With PBEsol+DMFT, we obtain for the VTiSi4(110) surface [F222] (film 4.0 angstroms in thickness) an electronic heat capacity coefficient of 9.078 mJ/(mol K²).
With PBEsol+DMFT, we obtain for Ru7Al [Fm-3m] an electronic heat capacity coefficient of 26.992 mJ/(mol K²).